[PBEsol] scandium manganese germanide (ScMnGe) in P4/nmm, no. 129: volume = 16.1 Å^3/atom
[r2SCAN] nickel vanadium sulfide (NiV5S8) in F-43m, no. 216: Js = 0.43 T
[r2SCAN] intermetallic Pt3Ag in Cmmm, no. 65: unscreened free-carrier plasma energy ħω_p = 7.12 eV, smallest principal value of unscreened ħω_p = 6.55 eV, Q_LSP (−ε′/ε″) at 633 nm = 0.99, percentage of solar radiation absorbed by an opaque slab = 23 %, T_lum (film thickness 10 nm) = 24 %, hyperbolic window width = 0.00 eV
[r2SCAN] cesium silver strontium fluoride (Cs4Ag3SrF12) in Im-3m, no. 229: principal EFG component Vzz at the Sr site = 0.00 ×10²¹ V/m²
[r2SCAN] titanium tin oxide (TiSnO4) in I4_1md, no. 109: conduction-band density-of-states effective mass = 1.2 m₀, Nc at 300 K = 3.2e+19 cm^-3, energy separation to the next conduction band = 0.48 eV, hole effective mass = 1.8 m₀, mh* (DOS) = 1.8 m₀, VB effective density of states at 300 K = 6e+19 cm^-3
[PBEsol with spin–orbit coupling] intermetallic NbW5 in Cmmm, no. 65: ρa(300 K) = 4.8 micro-ohm cm, ρb(300 K) = 5.3 micro-ohm cm, ρ (I ∥ c) at 300 K = 5.0 micro-ohm cm
[r2SCAN] intermetallic Sc3Co8In in P3m1, no. 156: theoretical density = 7.24 g/cm^3
[r²SCAN+rVV10] InGaP2 (001) [zincblende (100)] on a PdS2 (001) substrate: W_sep = 0.60 J m⁻², smallest cross-interface atomic separation = 2.87 Å, interfacial dipole shift = -0.27 eV
[r2SCAN] yttrium aluminum silicide (Y3Al3Si2) in Cmcm, no. 63: N(EF) = 0.40 per eV per atom
[r2SCAN] Y5Si2.25In0.75 in P63/mcm, random alloy: E_f = -0.71 eV/atom
[r²SCAN+rVV10] AgIn2Se4 in P-42m: interband part of Im ε(ω) at a photon energy of 0.5 eV = 6.4, interband part of Im ε(ω) at a photon energy of 0.75 eV = 3.4, interband part of Im ε(ω) at a photon energy of 1 eV = 2.8, interband part of Im ε(ω) at a photon energy of 1.25 eV = 2.4, interband part of Im ε(ω) at a photon energy of 1.5 eV = 2.0, interband part of Im ε(ω) at a photon energy of 2 eV = 1.1
[r²SCAN+U+rVV10] Co3Si4O10F2 in P-1: volume = 11.8 Å^3/atom
[r²SCAN+rVV10 with HSE06 band edges] P63/mmc MoSe2(0001) on Fm-3m Ar(111): ΔEv (film relative to the substrate) = 5.77 eV, ΔEc (film relative to the substrate) = -3.24 eV
[r²SCAN+U] Mn3Sn3Te2O16 in Cm, no. 8: energy above hull (E_hull) = 140 meV/atom, theoretical density = 5.57 g/cm^3, ΔEf with SOC = -1.599 eV/atom
[r²SCAN+rVV10] RbBiSnBr6 in P312: ΔE(VB1–VB2) = 0.84 eV
[r2SCAN] Sc4GeTe2Se in P2/m: reflectance at 450 nm = 32 %, reflectance at 550 nm = 35 %, reflectance at 633 nm = 38 %, reflectance at 650 nm = 38 %